DFT-r2SCAN predicts that La4Co2Ag5 (space group P2/m) has a μ0M of 0.049 T and an electron spin polarisation at εF of -19 %.

DFT-r2SCAN predicts that tetragonal LaYCuZn (space group P4mm, No. 99) has a μ0M of 0.020 T and an electron spin polarisation at εF of 8 %.

DFT-r2SCAN gives tetragonal ZrVPt6 (space group P4/mmm, No. 123) a μ0M of 0.15 T and an electron spin polarisation at εF of 40 %.

DFT-r2SCAN gives orthorhombic Ni6Rh5Pt (space group Immm, No. 71) a μ0M of 0.81 T and an electron spin polarisation at εF of -56 %.

DFT-r2SCAN predicts that cubic NbFe4Ag (space group F-43m, No. 216) has a μ0M of 1.19 T and an electron spin polarisation at εF of -61 %.

r2SCAN+rVV10 gives orthorhombic KCeNpS4 (space group Imma, No. 74) a μ0M of 0.22 T and an electron spin polarisation at εF of 100 %.

r2SCAN+rVV10 gives YbS2Cl2 (space group P-1) a μ0M of 0.032 T and an electron spin polarisation at εF of -88 %.

r2SCAN+U predicts that triclinic Ca2MnV2O8·2H2O (space group P-1, No. 2) has a μ0M of 0.28 T.

r2SCAN+rVV10 predicts that Cu(C3H4O3N)2·2H2O (space group P-1) has a μ0M of 0.047 T.

r2SCAN+rVV10 gives monoclinic RbEuPS4 (space group P2_1/m, No. 11) a μ0M of 0.45 T.

DFT-r2SCAN gives cubic Ca12AgZn6 (space group Im-3, No. 204) a μ0M of 0.00 T.

DFT-r2SCAN gives cubic CrAl10 (space group Fd-3m, No. 227) a μ0M of 0.073 T and an electron spin polarisation at εF of 15 %.

r2SCAN+U predicts that columbite-type FeTa2O6 has a μ0M of 0.45 T.

r2SCAN+U gives triclinic Ca3Fe4Mo6O24 (space group P-1, No. 2) a μ0M of 0.30 T.

DFT-r2SCAN predicts that trigonal Cs3K2PuF9 (space group P-3m1, No. 164) has a μ0M of 0.14 T.

DFT-r2SCAN predicts that cubic Sr3Ni4Sn4 (space group I-43m, No. 217) has a μ0M of 0.094 T and an electron spin polarisation at εF of 82 %.

r2SCAN+U predicts that monoclinic CrV5O12 (space group C2, No. 5) has a μ0M of 0.35 T.

DFT-r2SCAN gives cubic Fr2NaRuF6 (space group Fm-3m, No. 225) a μ0M of 0.066 T.

r2SCAN+U+rVV10 gives Mn(H2SO4)2(HSO4)2 (space group P21/c) a μ0M of 0.20 T.

DFT-r2SCAN gives tetragonal Y8Ge5As (space group I-4, No. 82) a μ0M of 0.016 T and an electron spin polarisation at εF of 25 %.

DFT-r2SCAN gives Hf3ZrMn8 (space group R3m) a μ0M of 0.034 T and an electron spin polarisation at εF of 10 %.

DFT-r2SCAN gives tetragonal Ba4Sr3Au (space group P4/mmm, No. 123) a μ0M of 0.016 T and an electron spin polarisation at εF of -2 %.

r2SCAN+rVV10 predicts that monoclinic CsRb(O2)Cl (space group Cm, No. 8) has a μ0M of 0.082 T.

r2SCAN+U gives CoFe3(PO4)4 (space group Pm) a μ0M of 0.043 T.